r2SCAN gives Ca4Ag2Ge (R-3m) a wavelength at the reflectance minimum of 690 nm and a reflectivity at the dip wavelength of 58 %. r2SCAN predicts that Cu3 O18 Sc2 Se6 (P21/c, monoclinic) has a me* at 3° from the ab-plane normal of 18 m0. r2SCAN+U predicts that the (131) surface plane of CaYFeO4 (calcium yttrium iron oxide) (Cmc21, orthorhombic) has a surface energy per unit area of 1.12 J m-2. r2SCAN+rVV10 gives ZnInBr3 (P1) a Zn–Br nearest-neighbor distance of 2.35 Å and an In–Br nearest-neighbor distance of 3.20 Å. r2SCAN gives Bi1 O6 Sc1 Te1 (P-31c, trigonal) an energy above the hull (EAH) of 24 meV atom⁻¹, a crystal binding energy relative to isolated atoms of 4.80 eV atom⁻¹, a calculated density of 6.52 g/cm^3 and an energy of formation including the spin-orbit interaction of -1.887 eV atom⁻¹. r2SCAN + spin-orbit coupling predicts that electrons in BaSr3Sb2O (I4mm) (remark: The undoped crystal's own electrons and holes change the coefficient by 10 μV/K or more up to 10¹⁸ per cm³ at 900 K, and the second set's often at heavier doping and lower temperature too. Those values hang on the gap, and on giving electrons and holes the same relaxation time. r2SCAN usually makes a gap too narrow. HSE06 gives these bands a gap of 1.13 eV) has a Seebeck coefficient S at T = 300 K and doping concentration 1e+18 cm⁻³ of -339 uV/K, a Seebeck coefficient S at T = 300 K and doping concentration 1e+19 cm⁻³ of -157 uV/K and a Seebeck coefficient S at T = 300 K and doping concentration 1e+20 cm⁻³ of -46 uV/K. MACE-MPA-0 (machine-learned potential) predicts that intermetallic Sc2Pt4ZnCd (Cmmm, orthorhombic) has a S-wave velocity of the polycrystalline material of 2.104 km s⁻¹ and a θD from the mean sound velocity of 274.6 K. HSE06 predicts that a (10-10) film of Mg2Co3Ga (about 8 Å thick (on the ordered crystal's own axes), with Cu for the outermost Co) (remark: doubtful) has a work function Φ of 3.61 eV. r2SCAN+rVV10 predicts that Cu1 La1 S2 Se1 Sr1 (Cmcm, orthorhombic) has an electron effective mass of 0.79 m0. r2SCAN+U predicts that CaFeTi(PO4)3 (R3c) has a K0 of 135 GPa. r2SCAN predicts that intermetallic Ti2WRh9 (P4/mmm, tetragonal) has an electronic DOS at the Fermi energy of 0.53 per eV per atom. r2SCAN+rVV10 gives Rb3NaNp3S8 (rubidium sodium neptunium sulfide) (R-3m, rhombohedral) a ΔE to next VB (same spin) of 0.03 eV. r2SCAN predicts that intermetallic Sc3Ni2Zn4 (C2/m, monoclinic) has a Ni–Zn nearest-neighbor distance of 2.46 Å and a Sc–Ni nearest-neighbor distance of 2.67 Å. HSE06 predicts that the (001) O6 Si2 Zr1 surface (C2/c, monoclinic) (10.2 Å thick film) has a surface electron affinity (EA) of 2.29 eV. r2SCAN predicts that glassy Ni0.57Zr0.35Si0.08 (remark: a learned potential made the glass; not converged) has a S(300 K) of 2.2 uV/K. LDA gives intermetallic Co3Al2Ga (P-3m1, trigonal) (remark: doubtful: it includes the strain energy of another functional's geometry) an enthalpy of mixing ΔH_mix from the Pm-3m end members CoAl and CoGa of -2.697 meV atom⁻¹.